Simulation summary

Th₃NiRh₂ (space group Cmcm) / DFT-r2SCAN / conventional cell volume (Z = 4) 546.5 Å³ / volume per atom 22.77 Å³
RaLa₂MnS₅ (space group I4/mcm) / r2SCAN+rVV10 / conventional cell volume 892.1 Å³ / number of formula units Z 4
Mg₂Rh₂B (space group Immm) / DFT-r2SCAN / conventional cell volume (10 atoms) 142.8 Å³ / volume per atom 14.28 Å³
PbCd₄Te₅ (space group R3m) / DFT-r2SCAN / conventional cell volume (hexagonal axes, 30 atoms) 1124 Å³ / volume per atom 37.48 Å³
BeZn₂SSe₂ (space group Imm2) / DFT-r2SCAN / conventional cell volume (12 atoms) 237.1 Å³
Cr₃S₄ (space group Fd3̄m) / DFT-r2SCAN / conventional cell volume 1020 Å³ / number of atoms in the cell 56 / volume per atom 18.22 Å³
MgPt₂Si (space group I4/mmm) / TPSS / conventional cell volume (Z = 2) 117.6 Å³ / volume per atom 14.70 Å³
Ca₄Ag₂BiSbS₈ (space group C2/m) / DFT-r2SCAN / conventional cell volume (32 atoms) 725.7 Å³
Hf2ZrTiS8 (space group P2/m) / PBE+D3(BJ) / conventional cell volume 250.3 Å³ / number of formula units Z 1 / volume per atom 20.86 Å³
ordered ZnS₀.₅Se₀.₅ (space group P6₃mc) / PET-MAD-S 1.6 (machine-learned potential) / conventional cell volume (8 atoms) 169.2 Å³
PbSn (space group Pm3̄m) / DFT (LDA) / conventional cell volume (Z = 1) 56.49 Å³
NbSiC₂ (space group P6₃mc) / rVV10 / conventional cell volume (Z = 2) 101.2 Å³
Ta3Nb5C8 (space group P3m1) / DFT-PBEsol / conventional cell volume 181.4 Å³ / number of formula units Z 1
α-quartz GeO2 (space group P3121) / DFT-PBE / conventional cell volume (9 atoms) 129.4 Å³ / volume per atom 14.38 Å³
AcP (space group P63/mmc) / DFT-r2SCAN / conventional cell volume (8 atoms) 253.8 Å³ / volume per atom 31.73 Å³
MgZr₂Sn (space group I4/mmm) / r2SCAN-L / conventional cell volume (Z = 2) 173.1 Å³
CGeSi₃ (space group C2/m) / DFT-PBEsol / conventional cell volume (Z = 4) 325.7 Å³
La3AuGa3 (space group C2/m) / DFT-r2SCAN / conventional cell volume (28 atoms) 732.5 Å³
NbMoIr₆ (space group P6̄m2) / DFT-r2SCAN / conventional cell volume 117.3 Å³ / number of atoms in the cell 8
C₈H₈N₂Se (space group P2₁/c) / r2SCAN+rVV10 / conventional cell volume 766.1 Å³ / number of formula units Z 4
Nb₃Ag₂ (space group I4/mmm) / DFT-r2SCAN / conventional cell volume (10 atoms) 176.9 Å³
Hf₅Al₃ (space group I4/mcm) / GAM / conventional cell volume 630.0 Å³ / number of atoms in the cell 32
ordered InGa₀.₅Al₀.₅S₃ (space group Cm) / DFT-PBEsol / conventional cell volume (20 atoms) 413.9 Å³
HfWO₅ (space group I4mm) / PET-OMAD-S (machine-learned potential) / conventional cell volume (Z = 2) 268.4 Å³
Nb₃P₂ (space group P4/mbm) / MACE-MPA-0 (machine-learned potential) / conventional cell volume 150.5 Å³ / number of formula units Z 2 / volume per atom 15.05 Å³
diphosphorus triselenide (space group P3̄m1) / HSE06+D3(BJ) / conventional cell volume (Z = 1) 98.12 Å³
C₃BrN (space group P2₁/m) / PBEsol+D3 / conventional cell volume (Z = 2) 164.1 Å³
Ba₂YInSe₂S₃ (space group Cmc2₁) / DFT-PBE / conventional cell volume (Z = 4) 1035 Å³
GePbC (space group P3m1) / PET-OMAD-S (machine-learned potential) / conventional cell volume (6 atoms) 115.2 Å³
WPtNi₂Ge₂ (space group P4mm) / HISS / conventional cell volume 79.72 Å³ / number of atoms in the cell 6
Na₃NbO₈ (space group I4̄2m) / PET-OMAD-S (machine-learned potential) / conventional cell volume (24 atoms) 295.7 Å³ / volume per atom 12.32 Å³
Ac₂Ir₂I (space group P6₃/mmc) / r2SCAN+rVV10 / conventional cell volume 307.9 Å³ / number of formula units Z 2